{"formula": "a-Si0.8Sm0.2O1.9/4H-SiC", "xc": "r2SCAN with hybrid band edges", "remark": "a learned potential made the glass; 4f levels left out", "hole barrier [eV]": 2.708}
{"formula": "a-HfSiO4 with a Lu3Ba overlayer", "xc": "r2SCAN with HSE06 band edges", "remark": "a learned potential made the glass; doubtful", "hole barrier [eV]": 5.162}
{"formula": "a-HfO2 with a crystalline Al3Re overlayer, interfacial oxygen 2 nm⁻²", "xc": "r2SCAN with HSE06 band edges", "remark": "a learned potential made the glass; doubtful", "hole barrier [eV]": 4.257}
{"formula": "a-Si0.9Al0.1O1.42N0.35/4H-SiC", "xc": "r2SCAN with hybrid band edges", "remark": "a learned potential made the glass", "hole barrier [eV]": 1.443}
{"formula": "a-ZrO2 with a TlSi overlayer", "xc": "r2SCAN with HSE06 band edges", "remark": "a learned potential made the glass; doubtful", "hole barrier [eV]": 3.964}